Computed values

According to SevenNet-0 (machine-learned potential), MgAuSn (space group P6<sub>3</sub>mc) has a minimum optical phonon frequency ω<sub>min</sub> at the Γ point (imaginary modes negative) of 36.09 cm-1.
At the r²SCAN+U+rVV10 level, MoCl2 (space group I4/mmm) shows a density of 3.69 g/cm3 and an energy above the convex hull of competing phases of 244 meV/atom. In experiments on MoCl2 (Cmce), the density is 3.71 g/cm³ (298 K).
At the r²SCAN level, Mg<sub>2</sub>Zn<sub>3</sub>Ga (space group P6<sub>3</sub>/mmc) shows a density of 5.29 g/cm3, an energy above the convex hull of competing phases of 24 meV/atom, a cohesive energy of 1.92 eV/atom and a Fermi-level density of states of 0.24 per eV per atom.
According to rev-vdW-DF2, an atomically thin sheet of ordered Hf<sub>0.5</sub>Zr<sub>0.5</sub>S<sub>2</sub> (space group C2/m) (layer count 1) has a cleavage energy E<sub>cl</sub> of 0.3 J m-2.